Simulation summary

[PBEsol+DMFT at 600 K with a fixed double counting, paramagnetic] monoclinic FeCo3B4 in #6: paramagnet's gap by DMFT = 0.0 eV, mass enhancement by DMFT = 1.74, electronic heat capacity coefficient γ by DMFT, per formula unit = 30.3 mJ/(mol K²), largest instantaneous local moment along one axis by DMFT = 1.81 μB, paramagnet's largest lasting local moment along one axis by DMFT = 0.66 μB
[GW (G₀W₀@r2SCAN)] orthorhombic Ag2CdGeS4 in #33: quasiparticle weight at valence top = 0.76, quasiparticle weight at conduction bottom = 0.80
[HSE06] tetragonal barium tungsten oxide, substitutional fluorine impurity at the oxygen site: transition level above valence band (+1/0) = 4.23 eV, transition level below conduction band (+1/0) = 2.09 eV, transition level above valence band (0/-1) = 5.08 eV, transition level below conduction band (0/-1) = 1.24 eV
[PBE] Sc2Al in P63/mmc: spin moment of Sc = 0.00 μB
[LDA] gamma-H4NBr in P4/nmm, +1.5% uniaxial strain along [100] (remark: without LO-TO splitting): top optical phonon = 3060 cm-1; vs experimental value: unstrained H4NBr (phase II, disordered cubic (CsCl type), P-43m): highest zone-centre phonon = 3135 cm⁻¹ (single crystal, 300 K, F2 N-H stretch (nu3), highest Raman-active fundamental, Raman scattering)
[r2SCAN] orthorhombic Pd2CuAu3 in #65: colour CIELAB (L*) = 81, colour CIELAB (a*) = 2, colour CIELAB (b*) = 6, colour CIELAB (C*) = 7
[r2SCAN+U] triclinic Ca3Y9Al18CrSiO48 in #1: energy above hull = 21 meV/atom, density = 4.32 g/cm³
[r2SCAN] tetragonal Zr4Ag in #139, substitutional cadmium impurity at the silver site, 1 out of 5: lattice constant a = 3.195 Å, lattice constant c = 21.62 Å, mean distance from the doped site to its 12 nearest neighbours = 3.106 Å, change in volume per atom = 0.580 %